First-principles data

[hybrid DFT (HSE06)] Cu2SiTe3 [Pnma]: unit cell volume (24 atoms) = 649.9 Å³
[DFT (r2SCAN)] Ag3CdFe3F14 [R-3m]: volume of the conventional unit cell (hexagonal axes) = 924.8 Å³, number of atoms in the cell = 63
[DFT (PBEsol)] BaSrPt₂Ge₆ [#38]: cell volume V = 413.6 Å³, number of formula units Z = 2
[DFT (r2SCAN)] SnGe [#216]: unit cell volume = 230.2 Å³, number of formula units Z = 4